Task: estimate the r2SCAN+rVV10 result for RuSe4 [C2/m, no. 12] ((001)-plane biaxial strain: +1.5%).
Answer: unit-cell edge length a 11.94 Å, cell length b 3.848 Å, unit-cell parameter c 4.841 Å, ρ 6.397 g/cm^3, average nearest-neighbor distance 2.435 Å and shortest center-to-vertex distance in the Se coordination polyhedron 2.422 Å

Q: What does r2SCAN give for the SrIr2As2 (101) surface [P4/nmm, no. 129]?
A: The workfunction is 2.64 eV.

Q: What does PBEsol+D3 give for NaSrAs [F-43m, no. 216]?
A: The effective mass of electrons is 0.17 m_e.

Task: estimate the vdW-DF-cx result for a nanosheet of USbAsO6 (remark: doubtful).
Answer: E_vac − E_VBM 6.34 eV

Q: What does r2SCAN give for Ca2CuFeO3Se [P4/nmm, no. 129]?
A: The min ω_opt(Γ) is 29 cm⁻¹.

Q: What does r2SCAN give for Fe3Co5 [Cmmm, no. 65]?
A: The magnetic moment per atom is 2.28 μB/atom.

Task: estimate the r2SCAN shifted to the HSE06 gap result for PbZrV2O8 [P-3m1].
Answer: n_∞ 2.04, optical dielectric constant 4.16, index of refraction at 589 nm 2.10, static electronic birefringence 0.096, double refraction for 589 nm light 0.094 and Abbe value 24

Q: What does r2SCAN give for Sr2ZnO3 [Imm2, no. 44] (remark: doubtful)?
A: The directionally averaged hole effective mass (harmonic mean) is 2.317 m_e.

Q: What does r2SCAN+U give for Mg2VF6 [P42/mnm, no. 136]?
A: The highest lattice vibrational frequency is 594 cm⁻¹, the zone-center wavenumber ν_LO of the highest longitudinal mode is 594 cm⁻¹, the mean phonon frequency is 314 cm⁻¹, the Θ_D from the first moment of the phonon DOS is 601 K, the largest gap in the phonon spectrum is 0 cm⁻¹ and the ZPVE is 58.3 meV per atom.

Q: What does r2SCAN give for Sc4PtCu3 [P4/mmm, no. 123]?
A: The density of states at the Fermi level is 0.66 per eV per atom.

Task: estimate the r2SCAN result for La2Zn5Ga3 [Ibam, no. 72].
Answer: avg. Bader charge (La) 1.48 e, avg. Bader charge (Zn) -0.28 e and avg. Bader charge (Ga) -0.52 e

Q: What does r2SCAN give for rubidium hexafluoroscandate (Rb3ScF6) [Fm-3m, no. 225]?
A: The heat of formation is -3.53 eV per atom.

Task: estimate the HSE06 result for CrV2Te2Se4 [Pc, no. 7].
Answer: calculated energy band gap 0.00 eV

Q: What does r2SCAN+U give for Ce3CmZr4O14 [R-3m]?
A: The size of the spin moment per cerium atom with spin-orbit interaction included is 0.93 μB, the abs(m_s) on Cm (SOC) is 6.20 μB and the net spin moment with SOC is 9.80 μB per formula unit.

Q: What does PBEsol give for cadmium tetraphosphide (CdP4) [P21/c, no. 14]?
A: The lowest optical phonon frequency at Γ (imaginary shown as negative) is 32.59 cm⁻¹, the Tr(κ_L)/3 at 300 K is 0.920 W/m-K and the isotopically pure lattice thermal conductivity κ_pure at 300 K, averaged over x, y and z is 0.921 W/m-K.

Task: estimate the r2SCAN result for the HfVAu4 (110) surface [P4/mmm, no. 123] (thickness t = 9.8 Å).
Answer: calculated energy band gap 0.00 eV

Task: estimate the r2SCAN result for AgBiIn4S8 [R3m, no. 160].
Answer: average volume per atom 24.0 Å³/atom

Q: What does r2SCAN+rVV10 give for HfC (100) grown on Bi12SiO20 (100)?
A: The shortest interfacial contact distance is 2.10 Å and the interface dipole potential step ΔV is -0.0416 eV.

Q: What does r2SCAN give for YCo3H2 [R-3m, no. 166]?
A: The average volume per atom is 10.8 Å³/atom.

Q: What does r2SCAN give for La6Zn5Sn [Cmmm]?
A: The width of the hyperbolic frequency range is 0.00 eV and the average interband dielectric loss factor ε″ over the 800–2500 nm band is 34.

Q: What does r2SCAN give for Ni2Al9 [P21/c, no. 14]?
A: The imaginary part of the interband dielectric function at 3 eV is 18 and the imaginary part of the interband dielectric function at 5 eV is 5.6.

Task: estimate the PBEsol result for Nb2WMoCo8 [P3m1, no. 156].
Answer: heat of formation -0.12 eV per atom

Q: What does PBEsol give for L21 Co2FeSi?
A: The electron-phonon resistivity at 300 K is 7.0 μΩ·cm.

Task: estimate the r2SCAN result for BaHfCuAs3 [Cmcm].
Answer: 400–700 nm absorption cross section per volume of a sphere in water in the small-particle limit 12 μm²/μm³ and 700–1350 nm absorption cross section per volume of a sphere in water in the small-particle limit 4.1 μm²/μm³